Computed values

Compound, Space group, Method, Result
monoclinic Pd₃TaTi₂SiGe₂, No. 6, r2SCAN, unit-cell volume (Z = 1) 138.6 Å³
CdCu3SnSiO8, R3m, r2SCAN+D3(BJ)-ATM, unit-cell volume (hexagonal axes) 467.4 Å³; number of atoms in the cell 42
tetragonal Be₄As₂S, No. 137, r2SCAN+rVV10, unit-cell volume 204.4 Å³; number of atoms in the cell 14; volume per atom 14.60 Å³
hexagonal SnMg₇, No. 187, vdW-DF-cx, unit-cell volume (Z = 1) 184.2 Å³